First-principles data

Compound  Space group  System  Theory  Remark  ε(2−/0) − E_v [eV]  E_c − ε(2−/0) [eV]
tetragonal MgZnSn₂As₄  I4̄, tetragonal  zinc monovacancy  r2SCAN+rVV10 with HSE06 band edges  further charges may be stable  0.33  0.65